[r2SCAN] NaSr2Ti3ON5 (P4/nmm): magnetic moment = 0.00 μB per formula unit
[r²SCAN+rVV10] tin(II) bromide (Pnnm, No. 58): magnetic moment = 0.00 μB/formula unit
[HSE06] BiNbO4 (I41/a): magnetic moment per formula unit = 0.00 μB
[r²SCAN+rVV10] 3R-silver gallium oxide: total magnetic moment = 0.00 μB/formula unit
[r2SCAN] LuAgCu₃In₃Si₄S₁₆ (P-4, No. 81): total magnetic moment = 0.00 μB/formula unit
[r²SCAN0] Cs₃NaLiF₅ (Cm, No. 8): net magnetic moment = 0.00 μB per formula unit
[r2SCAN] Hf₅TaN₆ (C2/m, No. 12): net moment = 0.00 μB per formula unit
[r2SCAN] WC-type VN (P-6m2): magnetic moment = 0.00 μB/formula unit
[HSE06] zinc pyrophosphate (C2, No. 5): magnetic moment per formula unit = 0.00 μB
[r2SCAN] Nb₂Bi (P4/nmm, No. 129): total spin moment = 0.00 μB per formula unit
[r2SCAN] Ag6Pb3ZnFe2S12 (I-4) (remark: the magnetic order is undecided): total magnetic moment = 8.06 μB/formula unit
[LDA] VAlBi (P3₁12, No. 151): net magnetic moment = 0.47 μB/formula unit